First-principles data

According to r²SCAN+rVV10, patronite VS4 (C2/c) has a bulk modulus B0 of 22 GPa.

At the r²SCAN level, BaZn2 (C2/c) shows a C_abs/V of a small sphere in water (400–700 nm) of 17 μm²/μm³ and a C_abs/V of a small sphere in water (700–1350 nm) of 7.0 μm²/μm³.

According to r²SCAN+rVV10, Tl2SrNpSe4 (P2/m) has a volume per atom of 30.5 A^3/atom.

At the r²SCAN+rVV10 with HSE06 band edges level, an As interstitial in Sr4As2O (I4/mmm) shows an unpaired-electron count n_unp at a net charge of +1 of 0.00, an unpaired-electron count n_unp at a net charge of 0 of 1 and an unpaired-electron count n_unp at a net charge of -1 of 0.00.